Computed values

We ran r2SCAN+U on Ti2GeO5 (space group Pnma) and found that its unit cell volume is 369.3 Å³, its number of atoms in the cell is 32 and its volume per atom is 11.54 Å³.
When InAlGaP2As (space group C2) is calculated with SOGGA, the unit cell volume is 539.6 Å³ and the number of formula units Z is 4.
When MnCrIr6 (space group P-6m2) is calculated with r²SCAN, the cell volume is 110.0 Å³ and the number of atoms in the cell is 8.
When Mg2SSe (space group R-3m) is calculated with MACE-MPA-0 (machine-learned potential), the unit cell volume (hexagonal axes) is 230.9 Å³ and the number of formula units Z is 3.